- Pt₃GeSi₂ (space group Cm): r²SCAN+rVV10 unit cell volume 192.8 Å³, number of atoms in the cell 12
- Co₈AlSi₄ (space group R-3m): r²SCAN cell volume (hexagonal axes) 415.0 Å³, number of atoms in the cell 39
- BaAu2SnS4 (space group C2221): r²SCAN+rVV10 unit cell volume 809.0 Å³, number of formula units Z 4
- SnZrS₂Te₂ (space group P-6m2): r²SCAN+rVV10 unit-cell volume (6 atoms) 159.1 Å³